We ran DFT-LDA on an interstitial hydrogen atom in tetragonal Zr2Ni2InSb [P-4m2] and found that its binding energy of one added H atom is 0.08 eV, its volume that one added H atom takes up is 2.3 Å³ and its change of the cell's net moment with one H atom added is 0.00 μB.